{"compound": "Hg₆Mn₄Ni₉", "space_group": "No. 83", "method": "r²SCAN, with faces that a learned potential relaxed and DFT didn't", "nanoparticle formation energy ΔE_f at a size of 5 nm, using slab models relaxed only with a machine-learned interatomic potential [eV/atom]": 0.180}
{"compound": "B₂Hg₂PrRh₄", "space_group": "No. 191", "method": "r²SCAN, with faces that a learned potential relaxed and DFT didn't", "nanoparticle formation energy ΔE_f at a size of 5 nm, using slab models relaxed only with a machine-learned interatomic potential [eV/atom]": -0.352}